First-principles data

With r²SCAN + spin-orbit coupling, we obtain for conduction electrons in calcium chromate (CaCrO4) [Cmcm] a largest ratio of power factor to scattering time at 300 K of 17 ×10¹⁰ W/(m K² s), a largest ratio of power factor to scattering time at 600 K of 21 ×10¹⁰ W/(m K² s) and a largest ratio of power factor to scattering time at 900 K of 19 ×10¹⁰ W/(m K² s).
With r²SCAN + spin-orbit coupling, we obtain for hole-type charge carriers in half-Heusler TaFeSb (remark: The undoped crystal's own electrons and holes change the coefficient by 10 μV/K or more up to 10¹⁸ per cm³ at 900 K, and the second set's often at heavier doping and lower temperature too. Those values hang on the gap, and on giving electrons and holes the same relaxation time. HSE06 gives these bands a gap of 1.57 eV) a largest ratio of power factor to scattering time at 300 K of 30 ×10¹⁰ W/(m K² s), a largest ratio of power factor to scattering time at 600 K of 80 ×10¹⁰ W/(m K² s) and a largest ratio of power factor to scattering time at 900 K of 120 ×10¹⁰ W/(m K² s).
With r²SCAN + spin-orbit coupling, we obtain for hole-type charge carriers in Ag2In2Te3S [C2] (remark: The undoped crystal's own electrons and holes change the coefficient by 10 μV/K or more up to 10¹⁸ per cm³ at 600 K and up to 10¹⁹ at 900 K, and the second set's often at heavier doping and lower temperature too. Those values, of which some even have their sign reversed, hang on the gap, and on giving electrons and holes the same relaxation time. r2SCAN usually makes a gap too narrow. HSE06 gives these bands a gap of 0.94 eV) a largest ratio of power factor to scattering time at 300 K of 5.7 ×10¹⁰ W/(m K² s), a largest ratio of power factor to scattering time at 600 K of 18 ×10¹⁰ W/(m K² s) and a largest ratio of power factor to scattering time at 900 K of 31 ×10¹⁰ W/(m K² s).
Calculations on conduction electrons in CaAg2SiTe4 [I-42m] with r²SCAN + spin-orbit coupling yield a largest ratio of power factor to scattering time at 300 K of 5.9 ×10¹⁰ W/(m K² s), a largest ratio of power factor to scattering time at 600 K of 15 ×10¹⁰ W/(m K² s) and a largest ratio of power factor to scattering time at 900 K of 20 ×10¹⁰ W/(m K² s).
Calculations on conduction electrons in CIPS (CIPS) with HSE06 + spin-orbit coupling yield a largest ratio of power factor to scattering time at 300 K of 3.0 ×10¹⁰ W/(m K² s), a largest ratio of power factor to scattering time at 600 K of 7.0 ×10¹⁰ W/(m K² s) and a largest ratio of power factor to scattering time at 900 K of 12 ×10¹⁰ W/(m K² s).
Calculations on conduction electrons in mercuric bromide (HgBr2) [P-3m1] with HSE06 + spin-orbit coupling yield a largest ratio of power factor to scattering time at 300 K of 2.1 ×10¹⁰ W/(m K² s), a largest ratio of power factor to scattering time at 600 K of 5.6 ×10¹⁰ W/(m K² s) and a largest ratio of power factor to scattering time at 900 K of 17 ×10¹⁰ W/(m K² s).
Calculations on holes in Sr2MgP2 [Cmc21] with HSE06 + spin-orbit coupling yield a largest ratio of power factor to scattering time at 300 K of 9.5 ×10¹⁰ W/(m K² s), a largest ratio of power factor to scattering time at 600 K of 24 ×10¹⁰ W/(m K² s) and a largest ratio of power factor to scattering time at 900 K of 37 ×10¹⁰ W/(m K² s).
With HSE06 + spin-orbit coupling, we obtain for electrons in Be2GeSiP4 [I-4] a largest ratio of power factor to scattering time at 300 K of 8.4 ×10¹⁰ W/(m K² s), a largest ratio of power factor to scattering time at 600 K of 26 ×10¹⁰ W/(m K² s) and a largest ratio of power factor to scattering time at 900 K of 51 ×10¹⁰ W/(m K² s).
Calculations on conduction electrons in orthorhombic silicon diphosphide [Pbam] with HSE06 + spin-orbit coupling yield a largest ratio of power factor to scattering time at 300 K of 28 ×10¹⁰ W/(m K² s), a largest ratio of power factor to scattering time at 600 K of 66 ×10¹⁰ W/(m K² s) and a largest ratio of power factor to scattering time at 900 K of 96 ×10¹⁰ W/(m K² s).
With HSE06 + spin-orbit coupling, we obtain for conduction electrons in Cu2InAlS4 [I-4] a largest ratio of power factor to scattering time at 300 K of 1.9 ×10¹⁰ W/(m K² s), a largest ratio of power factor to scattering time at 600 K of 5.1 ×10¹⁰ W/(m K² s) and a largest ratio of power factor to scattering time at 900 K of 8.9 ×10¹⁰ W/(m K² s).
With r²SCAN + spin-orbit coupling, we obtain for hole-type charge carriers in HfZrS6 [Pm] a largest ratio of power factor to scattering time at 300 K of 15 ×10¹⁰ W/(m K² s), a largest ratio of power factor to scattering time at 600 K of 36 ×10¹⁰ W/(m K² s) and a largest ratio of power factor to scattering time at 900 K of 54 ×10¹⁰ W/(m K² s).
Calculations on holes in TeSe2 [R-3m] with r²SCAN + spin-orbit coupling (remark: The undoped crystal's own electrons and holes change the coefficient by 10 μV/K or more up to 10¹⁹ per cm³ at 300 K, up to 10²⁰ at 600 K and up to 10²⁰ at 900 K, and the second set's often at heavier doping and lower temperature too. Those values, of which some even have their sign reversed, hang on the gap, and on giving electrons and holes the same relaxation time. r2SCAN usually makes a gap too narrow. HSE06 gives these bands a gap of 0.32 eV) yield a largest ratio of power factor to scattering time at 300 K of 17 ×10¹⁰ W/(m K² s), a largest ratio of power factor to scattering time at 600 K of 35 ×10¹⁰ W/(m K² s) and a largest ratio of power factor to scattering time at 900 K of 58 ×10¹⁰ W/(m K² s).
Calculations on hole-type charge carriers in CdZn3O4 [Pmn2_1] with HSE06 + spin-orbit coupling yield a largest ratio of power factor to scattering time at 300 K of 12 ×10¹⁰ W/(m K² s), a largest ratio of power factor to scattering time at 600 K of 37 ×10¹⁰ W/(m K² s) and a largest ratio of power factor to scattering time at 900 K of 57 ×10¹⁰ W/(m K² s).
Calculations on conduction electrons in tantalum diantimonide (TaSb2) [C2/m] with HSE06 + spin-orbit coupling yield a largest ratio of power factor to scattering time at 300 K of 6.7 ×10¹⁰ W/(m K² s), a largest ratio of power factor to scattering time at 600 K of 19 ×10¹⁰ W/(m K² s) and a largest ratio of power factor to scattering time at 900 K of 27 ×10¹⁰ W/(m K² s).
With HSE06 + spin-orbit coupling, we obtain for hole-type charge carriers in lithium niobite (LiNbO2) [R3m] a max. power factor/τ (Seebeck magnitude ≥ 100 μV/K, T = 600 K) of 10 ×10¹⁰ W/(m K² s) and a max. power factor/τ (Seebeck magnitude ≥ 100 μV/K, T = 900 K) of 26 ×10¹⁰ W/(m K² s).
Calculations on conduction electrons in Ba2OsH6 [Fm-3m] with r²SCAN + spin-orbit coupling yield a largest ratio of power factor to scattering time at 300 K of 35 ×10¹⁰ W/(m K² s), a largest ratio of power factor to scattering time at 600 K of 59 ×10¹⁰ W/(m K² s) and a largest ratio of power factor to scattering time at 900 K of 77 ×10¹⁰ W/(m K² s).